DFT (r2SCAN) run on Ca-Au-Ga compound Ca₆Au₅Ga (Immm, no. 71) (remark: metallic, and in good metals electrons carry most of the heat) finished: B/G = 2.29, longitudinal elastic wave velocity (vl) = 3.35 km/s, sound velocity vT (shear mode) = 1.76 km/s, average sound speed v_avg = 1.97 km/s, Debye temperature (ΘD) = 204 K, κL,min = 0.46 W/(m K)
DFT (r2SCAN) run on AgPdI₃O₉ (P1̄, no. 2) finished: B/G = 2.83, longitudinal elastic wave velocity (vl) = 2.68 km/s, sound velocity vT (shear mode) = 1.31 km/s, average sound speed v_avg = 1.47 km/s, Debye temperature (ΘD) = 175 K, κL,min = 0.47 W/(m K)
DFT (r2SCAN) run on TbZn2 (Imma) (remark: metallic, and in good metals electrons carry most of the heat) finished: B/G = 1.73, longitudinal elastic wave velocity (vl) = 3.96 km/s, sound velocity vT (shear mode) = 2.26 km/s, average sound speed v_avg = 2.51 km/s, Debye temperature (ΘD) = 276 K, κL,min = 0.65 W/(m K)
r2SCAN+rVV10 run on Ag₂SiSe₃ (Cmc2₁, no. 36) finished: B/G = 3.86, longitudinal elastic wave velocity (vl) = 3.39 km/s, sound velocity vT (shear mode) = 1.49 km/s, average sound speed v_avg = 1.68 km/s, Debye temperature (ΘD) = 173 K, κL,min = 0.42 W/(m K)
DFT (r2SCAN) run on Hf₆NS (R3̄, no. 148) (remark: metallic, and in good metals electrons carry most of the heat) finished: B/G = 1.96, longitudinal elastic wave velocity (vl) = 4.36 km/s, sound velocity vT (shear mode) = 2.41 km/s, average sound speed v_avg = 2.68 km/s, Debye temperature (ΘD) = 299 K, κL,min = 0.72 W/(m K)
r2SCAN+rVV10 run on monoclinic MoTe₂ (remark: metallic, and in good metals electrons carry most of the heat) finished: B/G = 2.24, longitudinal elastic wave velocity (vl) = 2.91 km/s, sound velocity vT (shear mode) = 1.54 km/s, average sound speed v_avg = 1.72 km/s, Debye temperature (ΘD) = 173 K, κL,min = 0.38 W/(m K)
r2SCAN+U run on strontium cobalt iridium oxide (Sr₄CoIr₃O₁₂) (P1̄, no. 2) finished: B/G = 2.62, longitudinal elastic wave velocity (vl) = 5.62 km/s, sound velocity vT (shear mode) = 2.83 km/s, average sound speed v_avg = 3.17 km/s, Debye temperature (ΘD) = 409 K, κL,min = 1.2 W/(m K)
DFT (r2SCAN) run on SrCa2SnO (P4/mmm) (remark: metallic, and in good metals electrons carry most of the heat) finished: B/G = 1.21, longitudinal elastic wave velocity (vl) = 5.30 km/s, sound velocity vT (shear mode) = 3.32 km/s, average sound speed v_avg = 3.66 km/s, Debye temperature (ΘD) = 377 K, κL,min = 0.80 W/(m K)
DFT (r2SCAN) run on La₈O₅N₃ (R3̄m, no. 166) (remark: metallic, and in good metals electrons carry most of the heat) finished: B/G = 1.93, longitudinal elastic wave velocity (vl) = 5.54 km/s, sound velocity vT (shear mode) = 3.07 km/s, average sound speed v_avg = 3.42 km/s, Debye temperature (ΘD) = 391 K, κL,min = 0.96 W/(m K)
DFT (r2SCAN) run on La-Pd-Pt compound La₂Pd₂Pt (Immm, no. 71) (remark: metallic, and in good metals electrons carry most of the heat) finished: B/G = 3.85, longitudinal elastic wave velocity (vl) = 3.49 km/s, sound velocity vT (shear mode) = 1.53 km/s, average sound speed v_avg = 1.73 km/s, Debye temperature (ΘD) = 181 K, κL,min = 0.45 W/(m K)
DFT (r2SCAN) run on Mg2CuAl3 (P63/mmc) (remark: metallic, and in good metals electrons carry most of the heat) finished: B/G = 1.76, longitudinal elastic wave velocity (vl) = 6.61 km/s, sound velocity vT (shear mode) = 3.76 km/s, average sound speed v_avg = 4.18 km/s, Debye temperature (ΘD) = 485 K, κL,min = 1.2 W/(m K)
DFT (r2SCAN) run on BaTi4N6 (Cmcm) finished: B/G = 1.77, longitudinal elastic wave velocity (vl) = 8.08 km/s, sound velocity vT (shear mode) = 4.59 km/s, average sound speed v_avg = 5.10 km/s, Debye temperature (ΘD) = 673 K, κL,min = 1.9 W/(m K)